FeCuK₂F₆ in Fm-3m by r2SCAN => theoretical density 3.77 g cm⁻³, decomposition energy (negative if stable) 53 meV atom⁻¹
KCaBr3 in Cmcm by r2SCAN+rVV10 => theoretical density 3.37 g cm⁻³, decomposition energy (negative if stable) -20 meV atom⁻¹, cohesive energy (E_coh) 3.72 eV per atom
Nb2TcRhAs2 in P-4m2 by r2SCAN => theoretical density 8.41 g cm⁻³, cohesive energy (E_coh) 5.59 eV per atom, density of states at the Fermi level 0.034 per eV per atom
CoFeLiGe in F-43m by r2SCAN => theoretical density 6.96 g cm⁻³, cohesive energy (E_coh) 3.87 eV per atom, density of states at the Fermi level 0.157 per eV per atom
Cu₄PtGd in F-43m by r2SCAN+rVV10 => theoretical density 11.79 g cm⁻³, decomposition energy (negative if stable) 34 meV atom⁻¹, cohesive energy (E_coh) 4.88 eV per atom, density of states at the Fermi level 0.47 per eV per atom
K4BeP2 in R-3m by r2SCAN+rVV10 => theoretical density 1.71 g cm⁻³, decomposition energy (negative if stable) -55 meV atom⁻¹, cohesive energy (E_coh) 2.61 eV per atom
stannite-type ZnCu₂SiTe₄ by r2SCAN => theoretical density 5.71 g cm⁻³, decomposition energy (negative if stable) 9 meV atom⁻¹, cohesive energy (E_coh) 3.11 eV per atom [measured: density 5.77 g/cm³ (stannite, 300 K, X-ray)]
V₂MgO₆ in C2 by r2SCAN => theoretical density 1.83 g cm⁻³, cohesive energy (E_coh) 5.72 eV per atom
HgCuTeI in Pmc2₁ by r2SCAN+rVV10 => theoretical density 7.03 g cm⁻³, cohesive energy (E_coh) 2.39 eV per atom
CoF₄ in I4₁md by r2SCAN+U => theoretical density 4.12 g cm⁻³, decomposition energy (negative if stable) 67 meV atom⁻¹
Pt₁₀Na₃Si₅ in R32 by r2SCAN => theoretical density 11.77 g cm⁻³, decomposition energy (negative if stable) -17 meV atom⁻¹, cohesive energy (E_coh) 5.35 eV per atom, density of states at the Fermi level 0.35 per eV per atom
GaPd₂Gd in Pnma by r2SCAN => theoretical density 9.88 g cm⁻³, decomposition energy (negative if stable) -19 meV atom⁻¹, cohesive energy (E_coh) 4.65 eV per atom, density of states at the Fermi level 0.52 per eV per atom